{"formula": "SnSiO3", "sg": "P2/c", "case": "(001) surface, ending in half a plane of O over O, O and Sn2O, from the bulk band edges", "xc": "DFT-HSE06", "surface electron affinity (EA) [eV]": 2.7}
{"formula": "monoclinic ZrO2", "case": "(Mg_Zr–Al_Zr) defect complex", "xc": "PBE0", "remark": "the host may rearrange around Al_Zr–Mg_Zr(0)", "binding energy (positive if bound) for Al_Zr (q = 0) + Mg_Zr (q = 0) → (Al_Zr–Mg_Zr) (q = 0) [eV]": 1.17}
{"formula": "Sc2PmLi3S6", "sg": "#12", "xc": "r²SCAN shifted to the HSE06 gap", "remark": "4f levels left out", "threshold energy for direct absorption of 1 per micrometer [eV]": 3.50, "theoretical E_onset − E_g [eV]": 0.89, "threshold energy for direct absorption of 10 per micrometer [eV]": 3.69, "α_direct at λ = 589 nm [per μm]": 0.00, "theoretical maximum power conversion efficiency of a 0.5 μm thick solar cell from direct absorption [%]": 1.2}
{"formula": "HfAlC2", "sg": "P4/mmm", "case": "-1.2% uniaxial strain along [001]", "xc": "HISS", "lowest optical-branch frequency at the BZ center (negative for an imaginary mode) [cm⁻¹]": 196.4}